Calculated properties

hybrid DFT (HSE06) gives a H–Y defect pair (H_i–Y_Hf) in ferroelectric orthorhombic hafnium oxide a defect magnetic moment μ in the q = +1 state of 1 μ_B, a defect magnetic moment μ in the q = 0 state of 0 μ_B and a defect magnetic moment μ in the q = -2 state of 0 μ_B.
hybrid DFT (HSE06) gives a H–Si defect pair (H_i–Si_As) in gallium arsenide a defect magnetic moment μ in the q = 0 state of 0 μ_B.
hybrid DFT (HSE06) gives substitutional Y on the Al site (Y_Al) in α-alumina a defect magnetic moment μ in the q = +1 state of 1 μ_B and a defect magnetic moment μ in the q = 0 state of 0 μ_B.